Zn62Mg30Y8 (icosahedral quasicrystal (Bergman-type)) by measurement -> Sommerfeld coefficient 0.96 ×10⁻⁴ k_B/K per atom
Zn81Sc13Mg6 (icosahedral quasicrystal) by measurement -> Sommerfeld coefficient 0.6 ×10⁻⁴ k_B/K per atom